Calculated properties

crystal & space group & theory & result \\
\hline
CsLuCdTe3 & Cmcm & DFT-r2SCAN & volume of the conventional unit cell (24 atoms) 900.7 Å³ \\
ZrTi3V8N4 & I4mm & DFT-PBEsol & unit cell volume 377.2 Å³; number of atoms in the cell 32 \\
InGa4BAs6 & P3m1, no. 156 & GFN1-xTB (tight binding) & volume of the conventional unit cell (Z = 1) 267.8 Å³; volume per atom 22.31 Å³ \\
GaI3 & C2/m, no. 12 & r2SCAN+D4 & unit cell volume 717.1 Å³; number of atoms in the cell 16 \\
LiCa2Pd3 & R-3m, no. 166 & DFT-r2SCAN & unit cell volume (hexagonal axes) 335.3 Å³; number of atoms in the cell 18 \\
BaMgAs2O7 & P-1, no. 2 & DFT-r2SCAN & unit cell volume (Z = 2) 295.7 Å³ \\
gamma-TiAl & P4/mmm, no. 123 & DFT-r2SCAN & unit cell volume 32.11 Å³; number of formula units Z 1; volume per atom 16.06 Å³ \\
Ga2Al2BP5 & R3m, no. 160 & GFN1-xTB (tight binding) & unit cell volume (hexagonal axes) 599.0 Å³; number of formula units Z 3 \\